With DFT (PBEsol), we obtain for Ba3AlO4F (I4/mcm) an atomic volume of 16.3 Å3/atom.
With r2SCAN meta-GGA, we obtain for Sc2Mg (Cmcm) (remark: the magnetic order is undecided) a largest local moment of 0.32 μB, a spontaneous magnetization of 0.17 T, a magnitude of the spin polarization at the Fermi level of 9 % and a magnetic energy difference ΔE = E_other − EFM (lowest-energy other order) of 2 meV per magnetic atom.
With r2SCAN meta-GGA, we obtain for neutral Al on the Ge site in Al5Ge (Cmmm) (Ge-rich limit, 36-atom supercell) a formation energy E_f of -0.77 eV.
With r2SCAN meta-GGA, we obtain for Ag2MnSb2S6 (C2/m) a lattice vibrational free energy at 50 K of 27 meV per atom, a lattice vibrational free energy at 100 K of 22 meV per atom, a lattice vibrational free energy at 298 K of -33 meV per atom, a lattice vibrational free energy at 600 K of -178 meV per atom and a lattice vibrational free energy at 1000 K of -429 meV per atom.
With DSH, we obtain for Na2InGaH4 (Amm2) (uniaxial [001] strain of +2.4%, laterally clamped) a calculated electronic band gap of 1.86 eV.
With r2SCAN+rVV10 with HSE06 band edges, we obtain for Al on the Se site in Mg2Al2Se5 (P-3m1) (Wyckoff position 2d (1/3, 2/3, 0.4), most favorable growth conditions for the defect) a formation energy (charge -3, Fermi level at VBM) of 7.77 eV.
With PET-OMat-S (machine-learned potential), we obtain for HfTiMoZn (F-43m) a bulk modulus of 136 GPa.
Calculations on Au (P6/mmm) with DFT (PBEsol) yield a density of electronic states g(E) within roughly 0.4 eV on either side of the Fermi level of 0.271 states/eV per atom.